DFT results

Fe2Pd8Pt (C2/m) by r²SCAN → theoretical band-gap energy 0.00 eV
quartz-type GeO₂(101̄1) surface, film thickness 10.3 Å by HISS → theoretical band-gap energy 3.30 eV [experiment: bulk GeO2 (hexagonal, quartz type, P3121): band gap = 6.6 eV]
Cs2MgHgI6 (P1) by r2SCAN+rVV10 → theoretical band-gap energy 2.65 eV
tetragonal RhPtMnTa (No. 119) by PBEsol+DMFT → theoretical band-gap energy 0.00 eV